Calculated properties

| Compound | Symmetry | System | Functional | Remark | Result |
|---|---|---|---|---|---|
| Ti3CoZn2 | P4/mmm | - | r2SCAN | - | lightness in the CIE L*a*b* color space 76; colour parameter a* 0.00; b* (CIELAB color) -1; C*_ab 1 |
| AgAu₄Sn | No. 216 | - | r2SCAN | without LO-TO splitting | highest phonon wavenumber at q = 0 (without LO–TO splitting) 216 cm-1 |
| C15 uranium dialuminide | - | (100) surface, terminated by U over 2 Al | r2SCAN | - | electron work function 3.11 eV |
| AlN (0001̄) contacted by PdSi | - | - | r2SCAN with HSE06 band edges | this method failed its lab check | n-SBH 2.07 eV; p-SBH 3.54 eV |
| Mg₃IrZn₈ | No. 160 | - | r2SCAN | - | N(E_F) including spin-orbit coupling 0.23 per eV per atom; spin-orbit-corrected cohesive energy E_coh 2.12 eV per atom |
| Na₂CeSnBr₈ | No. 10 | - | r2SCAN+rVV10 | - | N(E_F) including spin-orbit coupling 0.31 per eV per atom |
| pyrochlore Dy₂Tc₂O₇ | - | - | r2SCAN | - | m_e* 5.00 m_0 |
| MnH₂I₅ | No. 1 | - | r2SCAN+U+rVV10 | - | E(VB) − E(VB−1) in the spin channel of the valence-band maximum 0.08 eV |
| CdZnGe2As4 | I-4 | - | r2SCAN | - | average high-frequency dielectric constant ε_∞ 14.58 |
| Y₃Ir₂Zn | No. 123 | - | HSE06 | - | calculated electronic band gap 0.00 eV |
| 2H-lead(II) iodide | No. 164 | - | r2SCAN + SOC | - | intrinsic thermopower at 900 K with a scattering rate proportional to the density of states -832 μV K⁻¹ |
| ScHfCoSi₂ | No. 12 | - | r2SCAN + SOC | - | spin part of the magnetisation 0.08 T |
| 2H-TaS2 | P63/mmc | +3% biaxial strain in the (0001) plane, other dimensions held | HSEsol | - | calculated electronic band gap 0.00 eV |
| CsCl-type TmCd | - | - | r2SCAN | - | lightness in the CIE L*a*b* color space 76; colour parameter a* 2; b* (CIELAB color) 2; C*_ab 2 |
| Nb₄WGe₃ | No. 140 | - | r2SCAN | - | NN Ge–Ge separation 2.56 Å; NN W–W separation 2.56 Å; shortest W–Ge distance 2.67 Å; shortest Nb–Ge distance 2.68 Å |
| NaLi₃FeH₆ | No. 166 | - | HSE06 | - | calculated electronic band gap 3.70 eV |